First-principles data

Q: What does r²SCAN give for AgBiPt₄ (F-43m)?
A: The Pt 5d electron count per atom (filled states) is 9.0, the EF-referenced center of mass of the occupied Pt 5d partial DOS is -3.17 eV, the Ag 4d electron count per atom (filled states) is 9.9, the EF-referenced center of mass of the occupied Ag 4d partial DOS is -4.25 eV, the Bi 6s electron count per atom (filled states) is 2.0 and the EF-referenced center of mass of the occupied Bi 6s partial DOS is -10.89 eV.

Q: What does r²SCAN give for AuPt₁₂Sb₃ (P4/mmm)?
A: The Sb 5p electron count per atom (filled states) is 3.0 and the EF-referenced center of mass of the occupied Sb 5p partial DOS is -5.99 eV.

Task: estimate the r²SCAN+rVV10 result for C₃₂H₂₀B₂F₂₀P₂ (P-1).
Answer: P 3p electron count per atom (filled states) 2.7, DOS-weighted average of E − E_VBM over occupied P 3p states -3.08 eV, F 2p electron count per atom (filled states) 5.2 and DOS-weighted average of E − E_VBM over occupied F 2p states -6.10 eV

Q: What does r²SCAN give for Au₂Sn₄Y₃ (C2/m)?
A: The Y 4d electron count per atom (filled states) is 2.1, the EF-referenced center of mass of the occupied Y 4d partial DOS is -2.34 eV, the Au 5d electron count per atom (filled states) is 9.6, the EF-referenced center of mass of the occupied Au 5d partial DOS is -5.18 eV, the Sn 5s electron count per atom (filled states) is 1.4 and the EF-referenced center of mass of the occupied Sn 5s partial DOS is -7.94 eV.

Task: estimate the r²SCAN+rVV10 result for CCaI₂N₂Yb (Cm).
Answer: Yb 5d electron count per atom (filled states) 1.0, DOS-weighted average of E − E_VBM over occupied Yb 5d states -5.72 eV, Yb 4f electron count per atom (filled states) 13.9, DOS-weighted average of E − E_VBM over occupied Yb 4f states -0.07 eV, C 2p electron count per atom (filled states) 1.9 and DOS-weighted average of E − E_VBM over occupied C 2p states -8.31 eV

Q: What does r²SCAN give for Hf2CoAs (P21/m)?
A: The Hf 5d electron count per atom (filled states) is 3.1, the EF-referenced center of mass of the occupied Hf 5d partial DOS is -2.37 eV, the Co 3d electron count per atom (filled states) is 7.8, the EF-referenced center of mass of the occupied Co 3d partial DOS is -1.99 eV, the As 4s electron count per atom (filled states) is 1.5 and the EF-referenced center of mass of the occupied As 4s partial DOS is -12.27 eV.

Q: What does r²SCAN+U give for FeO₆SrTe₂ (C2/c)?
A: The O 2p electron count per atom (filled states) is 5.1 and the DOS-weighted average of E − E_VBM over occupied O 2p states is -3.71 eV.

Task: estimate the r²SCAN result for Nb4W5 (I4/mmm).
Answer: Nb 4d electron count per atom (filled states) 4.3, EF-referenced center of mass of the occupied Nb 4d partial DOS -2.02 eV, W 5d electron count per atom (filled states) 4.9 and EF-referenced center of mass of the occupied W 5d partial DOS -2.38 eV